{"compound": "cubic Ba2YTaO6 (barium yttrium tantalate)", "space_group": "No. 225", "method": "r²SCAN", "volume of the unit cell [Å³]": 606.0, "number of formula units Z": 4}
{"compound": "trigonal HfTi3Zr4O4", "space_group": "No. 156", "method": "r²SCAN", "volume of the unit cell [Å³]": 174.5, "number of formula units Z": 1}
{"compound": "Ti7WAl24", "space_group": "P4/mmm", "method": "r²SCAN", "volume of the unit cell (Z = 1) [Å³]": 496.0, "volume per atom [Å³]": 15.50}
{"compound": "tetragonal AgCu5Zn4", "space_group": "No. 123", "method": "r²SCAN", "volume of the unit cell [Å³]": 128.2, "number of formula units Z": 1}
{"compound": "trigonal BiTeF", "space_group": "No. 156", "method": "SevenNet-l3i5+D3(BJ) (machine-learned potential)", "volume of the unit cell [Å³]": 73.95, "number of atoms in the cell": 3, "volume per atom [Å³]": 24.65}
{"compound": "InSb (indium antimonide)", "method": "optB86b-vdW", "volume of the unit cell [Å³]": 284.5, "number of formula units Z": 4}
{"compound": "MgZnPb2As4", "space_group": "I-4", "method": "PET-OMat-S (machine-learned potential)", "volume of the unit cell (16 atoms) [Å³]": 463.1, "volume per atom [Å³]": 28.94}
{"compound": "C15b ZrNi5", "method": "PBE0", "volume of the unit cell (24 atoms) [Å³]": 298.8}